DFT results

HSE06 run on TiSi3C4 (P3m1), at p = 5 GPa finished: theoretical smallest direct gap = 2.171 eV
RS-DDH run on beryllium zinc selenide BeZnSe2 (P3m1) finished: theoretical smallest direct gap = 3.406 eV